First-principles data

monoclinic lanthanum monosilicate
functional: r²SCAN
conventional cell volume: 469.4 Å³
number of atoms in the cell: 32

Mn4GeSi3 (R3)
functional: r²SCAN
volume of the conventional unit cell (hexagonal axes, 24 atoms): 293.0 Å³

CoIrSi2Sr2 (P-4m2)
functional: optB88-vdW
cell volume V (Z = 1): 135.8 Å³
volume per atom: 22.64 Å³

HfCuIr2Co2Al2 (P-4m2)
functional: GGA-PBEsol
unit cell volume: 105.8 Å³
number of atoms in the cell: 8
volume per atom: 13.22 Å³

Al3Bi4In (P3m1)
functional: SevenNet-l3i5 (machine-learned potential)
unit cell volume: 281.9 Å³
number of formula units Z: 1

OScZr3 (Pm-3m)
functional: MS-PBEl
unit cell volume (5 atoms): 94.85 Å³

alpha-zirconium (P63/mmc)
functional: SCAN
unit cell volume: 46.51 Å³
number of atoms in the cell: 2

In5LaLu6O18 (Cm)
functional: r2SCANh
unit cell volume (60 atoms): 830.4 Å³

Au2AgIn (P4/mmm)
functional: PET-MAD-S 1.6 (machine-learned potential)
unit cell volume: 75.43 Å³
number of atoms in the cell: 4
volume per atom: 18.86 Å³

WRuSi (F-43m)
functional: MACE-MPA-0 (machine-learned potential)
volume of the conventional unit cell (Z = 4): 200.5 Å³

PtSe4SnTe4Zr2 (Cm)
functional: rVV10
unit cell volume (24 atoms): 685.1 Å³

silver indium molybdate (AgInMo2O8) (P2/c)
functional: HSE
conventional cell volume: 303.1 Å³
number of atoms in the cell: 24

LaMg2NbO6 (R3)
functional: r²SCAN
conventional cell volume (hexagonal axes, 30 atoms): 359.5 Å³

Hf6CoSn2 (P-62m)
functional: r²SCAN
conventional cell volume (9 atoms): 184.9 Å³

CsNbS2 (P-6m2)
functional: r²SCAN
volume of the unit cell (Z = 1): 90.47 Å³
volume per atom: 22.62 Å³

AcCu2Ag3 (P6/mmm)
functional: r²SCAN
volume of the conventional unit cell: 118.3 Å³
number of formula units Z: 1

actinium oxybromide (AcOBr) (P4/nmm)
functional: HSE
volume of the conventional unit cell (6 atoms): 140.7 Å³

Au2CuZn2Zr (C2/m)
functional: AM05
cell volume: 191.2 Å³
number of formula units Z: 2

As4Ba2Fe3 (Ibam)
functional: GGA-PBE
cell volume V: 832.7 Å³
number of atoms in the cell: 36

BeCd4Se5 (R3m)
functional: r²SCAN
conventional cell volume (hexagonal axes): 794.7 Å³
number of formula units Z: 3

O6Pb2SnTi (Fm-3m)
functional: DFT-LDA
unit cell volume: 502.3 Å³
number of atoms in the cell: 40

Ag2Li2S4Ti (I-42m)
functional: rev-vdW-DF2
cell volume V: 371.6 Å³
number of atoms in the cell: 18

SSeTeZn3 (Cm)
functional: GGA-PBEsol
volume of the conventional unit cell (Z = 2): 275.2 Å³

InN2Y (P4/nmm)
functional: GGA-PBEsol
unit cell volume (Z = 2): 107.9 Å³

AgAu4Mg2Y (R-3m)
functional: r²SCAN
conventional cell volume (hexagonal axes, 24 atoms): 466.8 Å³
volume per atom: 19.45 Å³

Ru3TaTi2 (P4/mmm)
functional: r²SCAN
unit cell volume: 88.98 Å³
number of formula units Z: 1

In3Ga4AlAs8 (Pm)
functional: GGA-PBEsol
unit cell volume (16 atoms): 395.8 Å³
volume per atom: 24.74 Å³

Ga2Sb2Te5 (P-3m1)
functional: r2SCAN+rVV10
cell volume V (Z = 1): 287.2 Å³

AlInO3 (R3c)
functional: AM05
unit cell volume (hexagonal axes): 307.9 Å³
number of formula units Z: 6

GeSi3TiZr (C2)
functional: SevenNet-l3i5 (machine-learned potential)
unit cell volume: 189.4 Å³
number of formula units Z: 2

Ni2PtRuSi4 (Pm)
functional: r²SCAN
cell volume V: 105.4 Å³
number of formula units Z: 1

MoSi5C6 (P3m1)
functional: GGA-PBEsol
cell volume (12 atoms): 128.6 Å³
volume per atom: 10.71 Å³